{"compound": "hexagonal PdO₂ (palladium dioxide)", "space_group": "P6₃mc", "method": "r2SCAN+rVV10", "single-axis rms displacement u_rms (Pd, 298 K) [angstrom]": 0.067, "single-axis rms displacement u_rms (O, 298 K) [angstrom]": 0.080}
{"compound": "tetragonal Bi₂CmO₄At", "space_group": "P4/mmm", "method": "r2SCAN", "density of states effective mass for electrons [m0]": 0.21, "N_c at 300 K [per cm³]": 2.4e+18, "energy offset of the next same-spin conduction band [eV]": 1.78, "effective mass of holes [m0]": 1.5, "valence-band density-of-states effective mass [m0]": 3.6, "effective density of states at the valence band edge at 300 K [per cm³]": 1.7e+20}